DFT results

[r2SCAN] Y2Ni7 (R-3m): unit cell volume (hexagonal axes) = 745.7 Å³, number of formula units Z = 6
[HSE06] Cd4Zn2Se5Te (Cm): unit cell volume (Z = 2) = 671.2 Å³, volume per atom = 27.97 Å³
[r2SCAN+D3] AlB2-type chromium diboride: unit cell volume = 23.13 Å³, number of atoms in the cell = 3, volume per atom = 7.710 Å³
[r2SCAN] Hf2TaC (P21/m, no. 11): unit cell volume = 1339 Å³, number of formula units Z = 20, volume per atom = 16.74 Å³
[PBE+rVV10L] NbMoSe2Te2 (P-6m2, no. 187): unit cell volume (6 atoms) = 142.2 Å³, volume per atom = 23.69 Å³
[r2SCAN] NaYAg3Sc3S8 (R-3m, no. 166): unit cell volume (hexagonal axes) = 961.0 Å³, number of formula units Z = 3
[r2SCAN] Mn5FeGa2 (P-4m2, no. 115): unit cell volume (Z = 1) = 104.6 Å³
[r2SCAN+U] EuMo(PO4)2 (P-1, no. 2): unit cell volume (24 atoms) = 308.4 Å³, volume per atom = 12.85 Å³
[LDA] NbVW2 (Cmmm): unit cell volume (Z = 2) = 120.2 Å³
[r2SCAN] MnBGe (P21/m, no. 11): unit cell volume = 63.75 Å³, number of formula units Z = 2
[SOGGA11] Hg3ZnTe4 (Amm2): unit cell volume = 585.8 Å³, number of atoms in the cell = 16
[PBE] fcc copper: unit cell volume = 47.61 Å³, number of atoms in the cell = 4, volume per atom = 11.90 Å³
[r2SCAN+U] MnCrVO6 (P-1, no. 2): unit cell volume (18 atoms) = 204.1 Å³
[r2SCAN+SOC] LaRu2Cu2C (P4/mmm, no. 123): unit cell volume = 91.49 Å³, number of atoms in the cell = 6, volume per atom = 15.25 Å³
[r2SCAN] V8GaC4 (C2/m): unit cell volume (Z = 2) = 289.4 Å³
[PBEsol] Cs2AgTaS4 (Fddd, no. 70): unit cell volume = 2018 Å³, number of atoms in the cell = 64
[PET-MAD-S 1.6 (machine-learned potential)] Pb8SSe3Te4 (R-3m): unit cell volume (hexagonal axes) = 1535 Å³, number of formula units Z = 3
[PBEsol] R-diniobium pentoxide: unit cell volume = 194.6 Å³, number of formula units Z = 2
[r2SCAN+D4] LaBiOS2 (C2/m, no. 12): unit cell volume (Z = 4) = 457.6 Å³
[SCAN+rVV10] MoPt2Al (P4/mmm, no. 123): unit cell volume (Z = 1) = 56.95 Å³
[PBEsol] YRu2NiGa4 (R-3m, no. 166): unit cell volume (hexagonal axes) = 373.0 Å³, number of atoms in the cell = 24
[MS-B86bl] ReFeB2 (Amm2): unit cell volume (Z = 2) = 72.65 Å³
[GFN1-xTB (tight binding)] Ge3Si (P3m1): unit cell volume (8 atoms) = 189.7 Å³
[r2SCAN+SOC] NbVRe2 (Fm-3m): unit cell volume (16 atoms) = 241.0 Å³
[PBE] AuCuNiSn (F-43m): unit cell volume = 253.9 Å³, number of atoms in the cell = 16
[PET-OMat-S (machine-learned potential)] W2MnPtNi2 (P4mm, no. 99) (remark: not the ground state): unit cell volume (Z = 1) = 81.18 Å³, volume per atom = 13.53 Å³
[r2SCAN+rVV10] Sr3Pb5O8 (Cm, no. 8): unit cell volume = 569.0 Å³, number of formula units Z = 2
[HSE06+D3(BJ)] MoWTe4 (Pmn21) (remark: doubtful: the cell's symmetry or starting geometry may have kept it from a lower structure): unit cell volume = 282.1 Å³, number of formula units Z = 2
[HSE06] Li3VTe4 (P-43m, no. 215) (remark: doubtful: two programs disagree under PBEsol): unit cell volume = 288.2 Å³, number of atoms in the cell = 8, volume per atom = 36.02 Å³
[r2SCAN] CaCoS2O8 (C2/m, no. 12): unit cell volume (24 atoms) = 294.5 Å³
[SOGGA] CaCdO2 (P4/nmm, no. 129): unit cell volume (Z = 2) = 105.7 Å³
[r2SCAN] WTeO6 (P4/mmm, no. 123): unit cell volume (8 atoms) = 107.6 Å³